Fe2Pt8In (space group C2/m) by r2SCAN meta-GGA → zz component of the Fe electric-field-gradient tensor in its principal axis system -1.19 ×10²¹ V/m², zz component of the In electric-field-gradient tensor in its principal axis system -5.82 ×10²¹ V/m², asymmetry parameter η of the In EFG tensor 0.16, In quadrupolar coupling magnitude 109 MHz, maximum indium nuclear quadrupole resonance (NQR) frequency 18.1 MHz
Li2Sr3In (space group P-3m1) by r2SCAN meta-GGA → zz component of the In electric-field-gradient tensor in its principal axis system 2.11 ×10²¹ V/m², asymmetry parameter η of the In EFG tensor 0.00, In quadrupolar coupling magnitude 39.4 MHz, maximum indium nuclear quadrupole resonance (NQR) frequency 6.56 MHz
CaIr6Si4 (space group P-6m2) by r2SCAN meta-GGA → zz component of the Ca electric-field-gradient tensor in its principal axis system -2.00 ×10²¹ V/m², asymmetry parameter η of the Ca EFG tensor 0.00, Ca quadrupolar coupling magnitude 1.97 MHz, maximum calcium nuclear quadrupole resonance (NQR) frequency 0.422 MHz
In4Ga5Sn2 (space group P2/m) by r2SCAN meta-GGA → zz component of the Sn electric-field-gradient tensor in its principal axis system -7.59 ×10²¹ V/m², asymmetry parameter η of the Sn EFG tensor 0.55